[HSE06] fct PtCo: total magnetic moment = 2.56 μB per formula unit
[rev-vdW-DF2] AuBrF in I-42d: total magnetic moment = 0.00 μB per formula unit
[r2SCAN] K2NaI3O9 in P3c1: total magnetic moment = 0.00 μB per formula unit
[r2SCAN] double perovskite OsCaBa2O6: total magnetic moment = 2.0 μB per formula unit